Computed values

With DFT (r2SCAN), we obtain for L21 HfNi2Sn an electron occupation of the 3d subshell per nickel atom of 8.9, a band center ε_3d − EF of occupied Ni states of -2.08 eV, an electron occupation of the 5d subshell per hafnium atom of 3.3, a band center ε_5d − EF of occupied Hf states of -3.08 eV, an electron occupation of the 5s subshell per tin atom of 1.3 and a band center ε_5s − EF of occupied Sn states of -8.96 eV.
With r²SCAN+U, we obtain for As2FeO8Y (I-4m2, No. 119) an electron occupation of the 4p subshell per arsenic atom of 1.2, a barycentre of the filled part of the As 4p band referenced to the valence band edge Ev of -4.38 eV, an electron occupation of the 2p subshell per oxygen atom of 5.0 and a barycentre of the filled part of the O 2p band referenced to the valence band edge Ev of -2.12 eV.
Calculations on AsPSr2Zn (P21/m, No. 11) with r²SCAN+rVV10 yield an electron occupation of the 3p subshell per phosphorus atom of 4.9 and a barycentre of the filled part of the P 3p band referenced to the valence band edge Ev of -1.77 eV.
Calculations on As2Te5 (C2/m) with r²SCAN+rVV10 yield an electron occupation of the 4s subshell per arsenic atom of 1.8, a band center ε_4s − EF of occupied As states of -11.27 eV, an electron occupation of the 4p subshell per arsenic atom of 3.1, a band center ε_4p − EF of occupied As states of -4.19 eV, an electron occupation of the 5s subshell per tellurium atom of 1.9 and a band center ε_5s − EF of occupied Te states of -11.27 eV.
Calculations on MnO6PdRh (P-31c, No. 163) with DFT (r2SCAN) yield an electron occupation of the 3d subshell per manganese atom of 4.9, a band center ε_3d − EF of occupied Mn states of -3.92 eV, an electron occupation of the 4d subshell per palladium atom of 7.8, a band center ε_4d − EF of occupied Pd states of -4.60 eV, an electron occupation of the 4d subshell per rhodium atom of 6.9 and a band center ε_4d − EF of occupied Rh states of -3.59 eV.
With DFT (r2SCAN), we obtain for Ge3O12Sb4 (I-43d, No. 220) an electron occupation of the 4s subshell per germanium atom of 0.5, a barycentre of the filled part of the Ge 4s band referenced to the valence band edge Ev of -7.99 eV, an electron occupation of the 4p subshell per germanium atom of 1.0, a barycentre of the filled part of the Ge 4p band referenced to the valence band edge Ev of -4.63 eV, an electron occupation of the 5s subshell per antimony atom of 1.6 and a barycentre of the filled part of the Sb 5s band referenced to the valence band edge Ev of -5.55 eV.
Calculations on B2Y2Zn (Cmmm, No. 65) with DFT (r2SCAN) yield an electron occupation of the 4d subshell per yttrium atom of 2.2, a band center ε_4d − EF of occupied Y states of -2.16 eV, an electron occupation of the 3d subshell per zinc atom of 9.9, a band center ε_3d − EF of occupied Zn states of -7.21 eV, an electron occupation of the 2p subshell per boron atom of 2.6 and a band center ε_2p − EF of occupied B states of -3.26 eV.
With r²SCAN+rVV10, we obtain for Ti(N3)Cl3 (P-1) an electron occupation of the 3d subshell per titanium atom of 2.2, a barycentre of the filled part of the Ti 3d band referenced to the valence band edge Ev of -2.35 eV, an electron occupation of the 2p subshell per nitrogen atom of 3.1, a barycentre of the filled part of the N 2p band referenced to the valence band edge Ev of -4.47 eV, an electron occupation of the 3p subshell per chlorine atom of 5.3 and a barycentre of the filled part of the Cl 3p band referenced to the valence band edge Ev of -1.75 eV.
With r²SCAN+U, we obtain for F10NaTi3 (Fdd2, No. 43) an electron occupation of the 3d subshell per titanium atom of 1.9, a barycentre of the filled part of the Ti 3d band referenced to the valence band edge Ev of -3.67 eV, an electron occupation of the 2p subshell per fluorine atom of 5.6 and a barycentre of the filled part of the F 2p band referenced to the valence band edge Ev of -5.84 eV.
Calculations on AuCu3-type Bi3La with r²SCAN+rVV10 yield an electron occupation of the 5d subshell per lanthanum atom of 2.1, an electron occupation of the 4f subshell per lanthanum atom of 0.2, a band center ε_4f − EF of occupied La states of -1.12 eV, an electron occupation of the 6s subshell per bismuth atom of 1.8, a band center ε_6s − EF of occupied Bi states of -10.92 eV and an electron occupation of the 6p subshell per bismuth atom of 3.2.
Calculations on Ca2Ir2ZnGa3 (Cm) with DFT (r2SCAN) yield an electron occupation of the 5d subshell per iridium atom of 8.4, a band center ε_5d − EF of occupied Ir states of -2.58 eV, an electron occupation of the 3d subshell per zinc atom of 10, a band center ε_3d − EF of occupied Zn states of -7.25 eV, an electron occupation of the 4s subshell per gallium atom of 1.3 and a band center ε_4s − EF of occupied Ga states of -6.57 eV.
With DFT (r2SCAN), we obtain for F5Tl2Tm (Immm, No. 71) an electron occupation of the 6s subshell per thallium atom of 1.8, a barycentre of the filled part of the Tl 6s band referenced to the valence band edge Ev of -2.08 eV, an electron occupation of the 6p subshell per thallium atom of 0.4, a barycentre of the filled part of the Tl 6p band referenced to the valence band edge Ev of -2.89 eV, an electron occupation of the 5d subshell per thulium atom of 1.0 and a barycentre of the filled part of the Tm 5d band referenced to the valence band edge Ev of -3.70 eV.
Calculations on YPd2Al (R-3m) with DFT (r2SCAN) yield an electron occupation of the 4d subshell per yttrium atom of 1.9, a band center ε_4d − EF of occupied Y states of -2.59 eV, an electron occupation of the 4d subshell per palladium atom of 9.3, a band center ε_4d − EF of occupied Pd states of -3.54 eV, an electron occupation of the 3p subshell per aluminum atom of 2.2 and a band center ε_3p − EF of occupied Al states of -3.00 eV.
Calculations on strontium bismuth tantalate (Aea2, No. 41) with DFT (r2SCAN) yield an electron occupation of the 2p subshell per oxygen atom of 5.0 and a barycentre of the filled part of the O 2p band referenced to the valence band edge Ev of -2.31 eV.
With r²SCAN+rVV10, we obtain for hcp Ar (P63/mmc) an electron occupation of the 3p subshell per argon atom of 6.0 and a barycentre of the filled part of the Ar 3p band referenced to the valence band edge Ev of -0.59 eV.
With r²SCAN+U, we obtain for CsNiScF6 (Imma) an electron occupation of the 2p subshell per fluorine atom of 5.7 and a barycentre of the filled part of the F 2p band referenced to the valence band edge Ev of -3.33 eV.
With r²SCAN+rVV10, we obtain for AgLaSeTe (P21/c, No. 14) an electron occupation of the 4d subshell per silver atom of 9.8, a barycentre of the filled part of the Ag 4d band referenced to the valence band edge Ev of -4.38 eV, an electron occupation of the 5d subshell per lanthanum atom of 1.8, an electron occupation of the 4f subshell per lanthanum atom of 0.2, a barycentre of the filled part of the La 4f band referenced to the valence band edge Ev of -1.66 eV and an electron occupation of the 5s subshell per tellurium atom of 1.7.
Calculations on MgAg3Au2 (Cmmm) with DFT (r2SCAN) yield an electron occupation of the 4d subshell per silver atom of 9.9, a band center ε_4d − EF of occupied Ag states of -4.94 eV, an electron occupation of the 5d subshell per gold atom of 9.8 and a band center ε_5d − EF of occupied Au states of -4.55 eV.
With DFT (r2SCAN), we obtain for CoGe3Sc (Cmmm, No. 65) an electron occupation of the 3d subshell per scandium atom of 1.8, a band center ε_3d − EF of occupied Sc states of -2.04 eV, an electron occupation of the 3d subshell per cobalt atom of 8.1, a band center ε_3d − EF of occupied Co states of -1.86 eV, an electron occupation of the 4s subshell per germanium atom of 1.4 and a band center ε_4s − EF of occupied Ge states of -9.05 eV.
Calculations on AgAuH2F8 (C2/m) with r²SCAN+rVV10 yield an electron occupation of the 4d subshell per silver atom of 9.8, a barycentre of the filled part of the Ag 4d band referenced to the valence band edge Ev of -0.54 eV, an electron occupation of the 5d subshell per gold atom of 8.0, a barycentre of the filled part of the Au 5d band referenced to the valence band edge Ev of -6.36 eV, an electron occupation of the 1s subshell per hydrogen atom of 0.2 and a barycentre of the filled part of the H 1s band referenced to the valence band edge Ev of -6.91 eV.
Calculations on CdF7TlZr (Cmcm, No. 63) with DFT (r2SCAN) yield an electron occupation of the 4d subshell per zirconium atom of 1.5, a barycentre of the filled part of the Zr 4d band referenced to the valence band edge Ev of -3.39 eV, an electron occupation of the 2p subshell per fluorine atom of 5.6 and a barycentre of the filled part of the F 2p band referenced to the valence band edge Ev of -2.34 eV.
With DFT (r2SCAN), we obtain for Zr5IrZn4 (P4/mmm) an electron occupation of the 4d subshell per zirconium atom of 3.4, a band center ε_4d − EF of occupied Zr states of -2.14 eV, an electron occupation of the 5d subshell per iridium atom of 8.0, a band center ε_5d − EF of occupied Ir states of -3.44 eV, an electron occupation of the 3d subshell per zinc atom of 9.9 and a band center ε_3d − EF of occupied Zn states of -7.45 eV.
With DFT (r2SCAN), we obtain for Ge4Y2Zn3 (Cmce, No. 64) an electron occupation of the 4d subshell per yttrium atom of 2.3, a band center ε_4d − EF of occupied Y states of -2.83 eV, an electron occupation of the 3d subshell per zinc atom of 9.9, a band center ε_3d − EF of occupied Zn states of -7.74 eV, an electron occupation of the 4s subshell per germanium atom of 1.6 and a band center ε_4s − EF of occupied Ge states of -8.58 eV.
With r²SCAN+rVV10, we obtain for BrFITl3 (P21/m, No. 11) an electron occupation of the 6s subshell per thallium atom of 1.8, a barycentre of the filled part of the Tl 6s band referenced to the valence band edge Ev of -3.59 eV, an electron occupation of the 6p subshell per thallium atom of 0.8, a barycentre of the filled part of the Tl 6p band referenced to the valence band edge Ev of -2.89 eV, an electron occupation of the 5p subshell per iodine atom of 5.2 and a barycentre of the filled part of the I 5p band referenced to the valence band edge Ev of -1.18 eV.